Calculated properties

| compound | symmetry | case | experiment | theory | calculated band gap [eV] |
|---|---|---|---|---|---|
| InNi6Ti | No. 123 | - | - | BEEF-vdW | 0.0 |
| Y2BaSi2O7F2 | No. 2 | - | - | GW (G0W0@r2SCAN) | 8.2 |
| Ni4In2N | I4/mmm | - | - | DFT-r2SCAN | 0.0 |
| NaHCl2 | No. 58 | +3% axial strain in the [010] direction | - | DFT-r2SCAN | 6.4 |
| Au2BaSiTe4 | No. 23 | - | - | DFT-HSE06 | 0.5 |
| aluminum monoxycarbide | No. 166 | - | - | DFT-HSE06 | 1.8 |
| zinc oxide | No. 216 | - | band gap 3.27 eV (zinc blende) | TM | 0.5 |
| ordered Hf0.2Ti0.8Se2 | No. 164 | - | - | DFT-HSE06 | 0.2 |